r2SCAN+rVV10 predicts that SrThP2S8 (P42/mbc) has a max. phonon frequency of 620 1/cm, a highest zone-centre LO frequency of 620 1/cm, a phonon band center of 248 1/cm, a Debye characteristic temperature from the first moment of the phonon spectrum of 477 K, a largest phonon DOS gap of 107 1/cm and a vibrational zero-point energy of 46.2 meV/atom.

r2SCAN gives BaAu$_4$Ga$_4$ (P4$_2$/nmc, No. 137) a Bader volume averaged over Ba sites of 26.2 Å³, a Bader volume averaged over Au sites of 24.7 Å³ and a Bader volume averaged over Ga sites of 15.7 Å³.

r2SCAN+rVV10 predicts that Rb$_2$PbO$_2$ (P$\bar{1}$, No. 2) has a G of 11.8 GPa, an elastic modulus of 30.4 GPa, a Poisson's ratio (μ) of 0.29, a density of 5.59 g/cm³, a bulk modulus B of 23.4 GPa and a universal anisotropy index (5G_V/G$_R$ + K$_V$/K$_R$ − 6) of 0.69.

r2SCAN+rVV10 gives Hg$_3$PCl$_3$ (P$\bar{3}$m1, No. 164) a ΔE$_{hull}$ of 37 meV/atom, an E$_{coh}$ of 2.01 eV/atom, a density of 6.69 g/cm³ and an E$_{form}$ (SOC) of -0.622 eV/atom.